With r²SCAN+U, we obtain for Ag1 Fe1 O7 V2 (P-1, #2) (temp. 300 K) a κL of 1.7 W/m-K, an isotopically pure lattice thermal conductivity of 1.7 W/m-K, a phonon thermal conductivity κph in grains of size 100 nm of 1.6 W/m-K, a lattice thermal diffusivity αL of 0.69 mm²/s, a volumetric specific heat at constant volume of 2.44 MJ/(m³ K) and a heat-capacity-weighted mean anharmonic linewidth relative to frequency (%) of 4.4.
Calculations on CaLaIrPd (F-43m) with r2SCAN yield a C_abs/V of a small sphere in water (400–700 nm) of 20 μm²/μm³ and a C_abs/V of a small sphere in water (700–1350 nm) of 4.7 μm²/μm³.
With r²SCAN+rVV10 shifted to the HSE06 gap, we obtain for C7H6AgNO2 (Pna21, #33) a na(589 nm) of 1.99, an index of refraction along b at a wavelength of 589 nm of 1.91 and an index of refraction for c-polarized light (589 nm) of 1.82.
With MACE-MPA-0 (machine-learned potential), we obtain for Au3 Ta1 Zn2 (P4/mmm, #123) a V/N of 16.5 Å³ per atom.
With r2SCAN, we obtain for C1 Ni3 (P6322, #182) a formation energy per atom of 0.08 eV/atom. In experiments on C1 Ni3 (R-3c), the formation enthalpy is 38.5 kJ/mol, or 0.0998 eV/atom (298 K).
With r²SCAN+rVV10, we obtain for the Rh(111)/1L-SnSe2 junction (remark: the sheet didn't stay whole) a rigid work of separation of 5.02 J m⁻², an interlayer distance of 1.87 angstrom, a WF of the contact of 5.26 eV and a vacuum-level shift ΔE_vac upon sheet adsorption of -0.160 eV.
Calculations on Nb2 Sb1 Zr1 (Cmcm, #63) with r2SCAN yield a Drude plasma frequency of 3.34 eV, a Fermi-surface rms average of vF of 3.96 ×10⁵ m/s, a resistivity–mean free path product (ρλ) of 19.3 ×10⁻¹⁶ Ω m², a minimum plasma frequency of 2.35 eV, an ωp,max of 4.00 eV and a best-axis ρλ of 13.3 ×10⁻¹⁶ Ω m².
Calculations on Co4Ni4Pt (I4/mmm) with r2SCAN yield a nearest-neighbour Co–Co distance of 2.38 angstrom, a nearest-neighbour Ni–Ni distance of 2.43 angstrom and a distance between the nearest nickel and platinum atoms of 2.56 angstrom.
With r²SCAN+U+rVV10, we obtain for Br7 Fe1 Se1 (Pc, #7) a CBM effective mass of 3.50 m_0.
Calculations on a (111)-oriented cubic Ag2O surface (terminated by O over 4 Ag, from the bulk band edges) with r2SCAN yield an E_vac − E_VBM of 5.15 eV.
With r²SCAN+rVV10, we obtain for a LaRh(001)/Cu2GeSe3(010) stack a shortest interfacial contact distance of 2.41 angstrom and an interfacial dipole of -1.54 eV.
With PBEsol, we obtain for Cu3 Te4 Ti1 (P-43m, #215) a B0 of 34 GPa.